First-principles data

La<sub>3</sub>Ni<sub>2</sub>Si<sub>3</sub> (space group Cmcm) by DFT-r2SCAN -> shear modulus μ 24 GPa, elastic modulus (E) 65 GPa